Within GW (G0W0 from r2SCAN), GaBNAs in P-6m2 is found to have a calculated minimum direct energy gap of 0.599 eV.